| Formula | Space group | Case | Functional | Calculated band-gap energy [eV] |
|---|---|---|---|---|
| KNaTa2O6 | P4/mmm | - | HSE06 | 3.7 |
| S₃Sc₂SeY₂ | Pm | - | PBEsol | 0.0 |
| Cu2BeSiTe4 | I-42m | - | r²SCAN+rVV10 | 0.3 |
| In₃La₂Pt₃ | Amm2 | - | PBEsol | 0.0 |
| C₁₂H₆N₂O₂S₂ | P2₁/c | - | r²SCAN0 | 2.4 |
| AuPt₃Zn₄ | P4/mmm | +0.5% strain applied along the [100] axis | PBEsol | 0.0 |
| Cs2Mn(CO3)2 | R-3m | - | HSE06 | 5.6 |
| Sc₆SiZn₅ | Cmmm | - | r²SCAN | 0.0 |
| ZrNi2Si2 | I4/mmm | -0.75% uniaxial strain along [001] | HSE06 | 0.0 |
| Th3Cu4P4O2 | I4/mmm | - | r²SCAN | 0.0 |
| Sc₄SeTe₃ | Cmmm | - | HSE06 | 0.0 |
| Hf₂Si | I4/mcm | -3% strain applied along the [100] axis | HSE06 | 0.0 |
| In3TiSn2O6 | C2/m | C2/m order with 67% unlike pairs | HSE06 | 0.0 |
| RuCuSn | P4/nmm | - | HSE06 | 0.0 |
| MnSi2 | P6222 | - | r²SCAN | 0.0 |
| Cd₂MgSb₄Zn | Pc | - | HSE06 | 0.6 |
| Be₂CaGe₂ | P4/nmm | - | r²SCAN | 0.0 |
| Hf3Cr2C2N3 | I4mm | - | HSE06 | 0.0 |
| MgC2 | P42/mnm | - | LDA | 2.2 |
| Cl₃HgTi | P1̄ | - | HSE06 | 0.5 |
| Cr₂PaSe₆ | C2/m | - | r²SCAN+rVV10 | 0.0 |
| AmCl₄Cs₂ | I4/mmm | - | HSE06 | 2.0 |
| Au₄Cu₂LiZn₂ | C2/m | - | HSE06 | 0.0 |
| Mo₄Si₃V(101) surface | I4/mcm | t_film = 4.3 Å | HSE06 | 0.0 |